DFT results

r²SCAN+rVV10 predicts that ordered Mg0.2Cd0.8S (R3m, #160) has a calculated band gap of 1.77 eV.
HSE03 gives CaSn2Se3 (P-3m1, #164) a calculated band gap of 0.52 eV.
r²SCAN+rVV10 gives Sr3Sc4O9 (R-3) a calculated band gap of 4.19 eV.
r2SCAN gives ordered Ta0.2Nb0.8 (I4/m, #87) a calculated band gap of 0.00 eV.
HSE06 gives Pr8Ru4O19 (P-4, #81) (remark: 4f levels left out) a calculated band gap of 1.62 eV.
HSE06 gives the (100) surface of Ca2SnO4 (Pbam) (8.6 Å film) a calculated band gap of 2.95 eV. As measured, bulk Ca2SnO4 (Pbam) has a band gap of 5.05 eV.
HSE06 predicts that ordered Ge0.25Sn0.75O2 (C2/m, #12) (at the lattice parameters of HfSn3O8) has a calculated band gap of 1.97 eV.
DD-RSH-CAM gives SrVNO2 (P4mm, #99) (at the lattice parameters of SrNbNO2) a calculated band gap of 3.24 eV.
HSE06 gives YSc3Se2 (C2/m, #12) a calculated band gap of 0.00 eV.
HSE06 predicts that RbNaLiAs (R3m) has a calculated band gap of 0.48 eV.
r2SCAN gives ordered SrAg2In1.5Ga0.5 (P-4m2, #115) a calculated band gap of 0.00 eV.
HSE06 predicts that H2BOF3 (P21/c, #14) has a calculated band gap of 10.39 eV.
HSE06 predicts that Sr3Sn2As4 (P21/c) has a calculated band gap of 1.22 eV.
HISS predicts that HfC2 (P6/mmm, #191) (at the lattice parameters of HfB2) has a calculated band gap of 0.00 eV.
HSE06 predicts that the (001) surface of Lu2Pt (Pnma) (12.7 Å film) has a calculated band gap of 0.00 eV.
HSE06 predicts that AgLi2LaP2 (P-3m1) has a calculated band gap of 0.81 eV.
optB86b-vdW predicts that pyrite-type platinum diantimonide has a calculated band gap of 0.00 eV. Measurements on it find a band gap of 0.11 eV (single crystal, thermal gap, from intrinsic region 120-300 K, resistivity vs temperature).
HSE06 predicts that MoSiC2 (R3m) has a calculated band gap of 0.54 eV.
LDA gives V3Nb3Ge2Si (P-62m, #189) a calculated band gap of 0.00 eV.
r²SCAN+rVV10 gives AuPaI6 (P-1, #2) a calculated band gap of 1.19 eV.
HSE12s gives La2Ag2O5 (C2/m, #12) (under an applied pressure of 4 GPa) a calculated band gap of 0.00 eV.
PBEsol predicts that Ag2CdSiSe4 (I-42m, #121) (+1% [001] uniaxial strain) has a calculated band gap of 0.30 eV.
HSE06 gives ordered InAs0.5P0.5 (Imm2, #44) a calculated band gap of 0.00 eV.
HSEsol gives Ba3Ti2O6 (I4/mmm, #139) a calculated band gap of 0.00 eV.